Computed values

## Bi₄V₂O₁₁ (#2), self-trapped hole polaron
r2SCAN results
energy gain upon self-trapping: 0.36 eV
level position above the VBM: 1.04 eV
structural distortion energy ΔE_dist: 0.68 eV

## Ge(SeO₃)₂ (#205), electron trapped by its own lattice distortion
r2SCAN results
energy gain upon self-trapping: 0.10 eV
energy level below the conduction band minimum: 2.32 eV
structural distortion energy ΔE_dist: 2.22 eV

## Cu₂GaAlSe₄ (#121), self-trapped hole polaron
r2SCAN results
remark: no self-trapped carrier was found
energy gain upon self-trapping: 0.00 eV

## Hf2TiS6 (C2/m), self-trapped hole
r2SCAN+rVV10 results
remark: no self-trapped carrier was found
energy gain upon self-trapping: 0.00 eV

## YAgSe₂ (#19), self-trapped hole polaron
r2SCAN results
remark: no self-trapped carrier was found
energy gain upon self-trapping: 0.00 eV

## brannerite-type ZnV2O6 (C2/m), self-trapped hole
r2SCAN results
energy gain upon self-trapping: 0.05 eV
level position above the VBM: 0.58 eV
structural distortion energy ΔE_dist: 0.53 eV

## Sc₂TeSe₂ (#71), self-trapped hole polaron
r2SCAN+rVV10 results
remark: no self-trapped carrier was found
energy gain upon self-trapping: 0.00 eV

## ZrSe₃ (#11), self-trapped hole polaron
r2SCAN+rVV10 results
remark: no self-trapped carrier was found
energy gain upon self-trapping: 0.00 eV

## AgPO₃ (#14), self-trapped hole polaron
r2SCAN results
energy gain upon self-trapping: 0.66 eV
level position above the VBM: 1.55 eV
structural distortion energy ΔE_dist: 0.89 eV

## MgBe₂S₃ (#9), self-trapped hole polaron
r2SCAN results
energy gain upon self-trapping: 0.01 eV
level position above the VBM: 1.01 eV
structural distortion energy ΔE_dist: 1.00 eV

## NiAs-type MgTe (P63/mmc), self-trapped hole
r2SCAN+rVV10 results
remark: no self-trapped carrier was found
energy gain upon self-trapping: 0.00 eV

## wolframite-type InVO₄ (#13), electron trapped by its own lattice distortion
r2SCAN results
energy gain upon self-trapping: 0.14 eV
energy level below the conduction band minimum: 0.50 eV
structural distortion energy ΔE_dist: 0.36 eV

## aragonite (CaCO₃), electron trapped by its own lattice distortion
r2SCAN results
energy gain upon self-trapping: 1.18 eV
energy level below the conduction band minimum: 3.75 eV
structural distortion energy ΔE_dist: 2.57 eV

## AlN, self-trapped hole polaron
r2SCAN results
remark: no self-trapped carrier was found
energy gain upon self-trapping: 0.00 eV

## Ag₂O₃ (#43), electron trapped by its own lattice distortion
r2SCAN results
remark: no self-trapped carrier was found
energy gain upon self-trapping: 0.00 eV

## B4 MgSe, self-trapped hole polaron
r2SCAN+rVV10 results
energy gain upon self-trapping: 0.04 eV
level position above the VBM: 0.86 eV
structural distortion energy ΔE_dist: 0.82 eV

## Ca₃SbBO₃ (#194), self-trapped hole polaron
r2SCAN results
energy gain upon self-trapping: 0.22 eV

## YSnF₇ (#14), self-trapped hole polaron
r2SCAN results
energy gain upon self-trapping: 1.95 eV
level position above the VBM: 4.32 eV
structural distortion energy ΔE_dist: 2.37 eV

## K₂GeSe₃ (#2), electron trapped by its own lattice distortion
r2SCAN+rVV10 results
energy gain upon self-trapping: 0.30 eV
energy level below the conduction band minimum: 1.04 eV
structural distortion energy ΔE_dist: 0.74 eV
hopping activation energy E_a: 0.21 eV

## Fr₃Lu(PO₄)₂ (#164), self-trapped hole polaron
r2SCAN results
energy gain upon self-trapping: 0.91 eV
level position above the VBM: 2.26 eV
structural distortion energy ΔE_dist: 1.35 eV

## Au₂(Se₂O₅)(SeO₃)₂ (#15), electron trapped by its own lattice distortion
r2SCAN results
energy gain upon self-trapping: 0.47 eV
energy level below the conduction band minimum: 1.19 eV
structural distortion energy ΔE_dist: 0.72 eV
hopping activation energy E_a: 0.22 eV

## MgCd3S4 (P-43m), self-trapped electron
r2SCAN+rVV10 results
remark: no self-trapped carrier was found
energy gain upon self-trapping: 0.00 eV

## LaCuOS (P4/nmm), self-trapped electron
r2SCAN results
remark: no self-trapped carrier was found
energy gain upon self-trapping: 0.00 eV

## Al₄SnO₇ (#31), self-trapped hole polaron
r2SCAN results
energy gain upon self-trapping: 0.74 eV
level position above the VBM: 1.83 eV
structural distortion energy ΔE_dist: 1.09 eV
hopping activation energy E_a: 0.28 eV

## Y₃BiO₇ (#2), electron trapped by its own lattice distortion
r2SCAN results
energy gain upon self-trapping: 0.64 eV
energy level below the conduction band minimum: 1.60 eV
structural distortion energy ΔE_dist: 0.96 eV

## MgZnSe₂ (#8), electron trapped by its own lattice distortion
r2SCAN+rVV10 results
remark: no self-trapped carrier was found
energy gain upon self-trapping: 0.00 eV

## Zn5SeS4 (I-4m2), self-trapped electron
r2SCAN results
remark: no self-trapped carrier was found
energy gain upon self-trapping: 0.00 eV

## HfSnS3 (Pnma), self-trapped electron
r2SCAN+rVV10 results
remark: no self-trapped carrier was found
energy gain upon self-trapping: 0.00 eV

## CaSnO3 (R-3), self-trapped hole
r2SCAN results
energy gain upon self-trapping: 0.66 eV
level position above the VBM: 2.07 eV
structural distortion energy ΔE_dist: 1.41 eV

## LiBeP (#129), self-trapped hole polaron
r2SCAN results
remark: no self-trapped carrier was found
energy gain upon self-trapping: 0.00 eV

## SiAs₄Se₈ (#216), self-trapped hole polaron
r2SCAN+rVV10 results
remark: no self-trapped carrier was found
energy gain upon self-trapping: 0.00 eV

## TmAgSe₂ (#19), self-trapped hole polaron
r2SCAN results
remark: no self-trapped carrier was found
energy gain upon self-trapping: 0.00 eV